First-principles data

Q: What does r2SCAN shifted to the HSE06 gap give for BeGeP2 (I-42d)?
A: The refractive index at 589 nm (E ⊥ c) is 3.34 and the refractive index along the c axis at 589 nm is 3.29.

Task: estimate the r2SCAN+U shifted to the HSE06 gap result for Fe(SO4)2 (P1).
Answer: 589 nm refractive index along an indicatrix axis inclined at 13° to a 1.60, principal refractive index at 589 nm (42° from b) 1.73 and RI at 589 nm (42° from the c axis) 1.96

Q: What does r2SCAN+rVV10 shifted to the HSE06 gap give for Rb$_3$UPu$_3$S$_8$ (#166)?
A: The refractive index at 589 nm (E ⊥ c) is 2.61 and the refractive index along the c axis at 589 nm is 2.06.

Task: estimate the r2SCAN+rVV10 shifted to the HSE06 gap result for C8H11Cl3CuN4O3 (P-1).
Answer: 589 nm refractive index along an indicatrix axis inclined at 40° to a 1.67, principal refractive index at 589 nm (45° from b) 1.82 and RI at 589 nm (36° from the c axis) 1.87

Q: What does r2SCAN shifted to the HSE06 gap give for Rb$_2$Ba$_2$UO$_6$ (#12)?
A: The refractive index along c* at a wavelength of 589 nm is 1.74, the index of refraction for a-polarized light (589 nm) is 1.81 and the refractive index n$_b$ at 589 nm is 1.84.

Q: What does r2SCAN+rVV10 shifted to the HSE06 gap give for K$_5$AgO$_2$Te (#123)?
A: The refractive index at 589 nm (E ⊥ c) is 1.84 and the refractive index along the c axis at 589 nm is 1.97.

Q: What does r2SCAN+U+rVV10 shifted to the HSE06 gap give for CsK2TiBr6 (P1)?
A: The 589 nm refractive index along an indicatrix axis inclined at 65° to a is 1.75, the RI at 589 nm (22° from the c axis) is 1.76 and the 589 nm refractive index along an indicatrix axis inclined at 30° to a is 1.77.

Q: What does r2SCAN shifted to the HSE06 gap give for Yb$_2$Te$_4$O$_{11}$ (#15)?
A: The RI at 589 nm (44° from the c axis) is 1.90, the refractive index n$_b$ at 589 nm is 2.01 and the 589 nm refractive index along an indicatrix axis inclined at 28° to a is 2.08.